First-principles data

With r²SCAN, we obtain for monoclinic Na3ScTi2Se6 in C2/m an energy above hull of 10 meV/atom, a cohesive energy of 4.18 eV/atom and a density of 4.30 g/cm³.
With r2SCAN+rVV10, we obtain for C9H6F3NOS in P21 an energy above hull of 281 meV/atom, a cohesive energy of 5.04 eV/atom and a density of 1.70 g/cm³.
With r2SCAN+U, we obtain for Ca3Cr2O7 in I4/mmm an energy above hull of 56 meV/atom and a density of 4.13 g/cm³.
With r2SCAN+rVV10, we obtain for tetragonal RbLi2VSe4 in I-42m an energy above hull of 69 meV/atom, a cohesive energy of 3.59 eV/atom and a density of 3.68 g/cm³.
With r2SCAN+U, we obtain for triclinic V6O11 in P-1 an energy above hull of 0.0 meV/atom and a density of 4.65 g/cm³.
With r²SCAN, we obtain for monoclinic K2Cd3O4 in C2/c an energy above hull of 15 meV/atom, a cohesive energy of 3.07 eV/atom and a density of 5.13 g/cm³.
Calculations on monoclinic Ba2Ag2Se3 in C2/m with r2SCAN+rVV10 yield an energy above hull of 24 meV/atom, a cohesive energy of 4.11 eV/atom and a density of 6.15 g/cm³.
Calculations on BaLaBS4 in P21/m with r²SCAN yield an energy above hull of 0.0 meV/atom, a cohesive energy of 5.27 eV/atom and a density of 4.24 g/cm³.
Calculations on monoclinic CsNaNpBr5 in C2/c with r2SCAN+U yield an energy above hull of 49 meV/atom and a density of 3.96 g/cm³.
With r²SCAN, we obtain for orthorhombic CdB5O7F3 in Cmc2_1 an energy above hull of 0.0 meV/atom, a cohesive energy of 6.01 eV/atom and a density of 3.46 g/cm³.
Measurements on Gd2W2O9 (P21/c) find a formation enthalpy of -3795 kJ/mol (298 K). With r²SCAN, we obtain for Gd2W2O9 in Pbcn an energy above hull of 65 meV/atom, a cohesive energy of 6.72 eV/atom, a density of 7.92 g/cm³ and a formation energy with spin-orbit coupling of -2.904 eV/atom.
With r2SCAN+rVV10, we obtain for tetragonal K2ReCl4F2 in I4/mmm an energy above hull of 36 meV/atom, a cohesive energy of 3.86 eV/atom, a density of 3.61 g/cm³ and a formation energy with spin-orbit coupling of -1.980 eV/atom.